{"compound": "tetragonal CaCoAuSi2", "space_group": "No. 119", "method": "PBEsol", "formation energy [eV per atom]": -0.5}
{"compound": "tetragonal Ti2TaOs", "space_group": "No. 123", "method": "LDA", "remark": "doubtful: it includes the strain energy of another functional's geometry", "formation energy [eV per atom]": -0.3}
{"compound": "Zr2Ta3Si4", "space_group": "P21/c", "method": "HSE06", "remark": "doubtful: it includes the strain energy of another functional's geometry", "formation energy [eV per atom]": -0.9}
{"compound": "Ta2Fe3Mn", "space_group": "R-3m", "method": "AM05", "remark": "doubtful: it includes the strain energy of another functional's geometry", "formation energy [eV per atom]": -0.2}
{"compound": "rhombohedral Hf3Cu2AgS8", "space_group": "No. 166", "method": "r2SCAN+SOC", "formation energy [eV per atom]": -1.2}
{"compound": "Gd0.25Y0.75TaO4", "space_group": "No. 15", "system": "disordered solid solution", "method": "r2SCAN", "formation energy [eV per atom]": -3.5}
{"compound": "monoclinic C18H16N4O", "space_group": "No. 15", "method": "r2SCAN+rVV10", "formation energy [eV per atom]": -0.1}
{"compound": "Ta2CrMn2V", "space_group": "C2/m", "method": "PET-OMat-S (machine-learned potential)", "formation energy [eV per atom]": -0.2}
{"compound": "monoclinic KNa2VF6", "space_group": "No. 14", "method": "r2SCAN+U", "formation energy [eV per atom]": -3.1}
{"compound": "rhombohedral InGaAl5Sb7", "space_group": "No. 160", "method": "LDA", "remark": "doubtful: it includes the strain energy of another functional's geometry", "formation energy [eV per atom]": -0.2}
{"compound": "tetragonal Mn5Fe2Pd7", "space_group": "No. 123", "method": "HSE06", "remark": "not the ground state; doubtful: the cell isn't fully relaxed", "formation energy [eV per atom]": -0.6}
{"compound": "triclinic Po3Br", "space_group": "No. 2", "method": "r2SCAN+rVV10", "formation energy [eV per atom]": -0.1}